Computed values

- Pd3Si (I4/mcm): r2SCAN computed band gap 0.00 eV
- V6Mo3ZnRu2 (Immm): MACE-MPA-0 (machine-learned potential) (remark: without LO-TO splitting) highest zone-center phonon frequency 270 cm⁻¹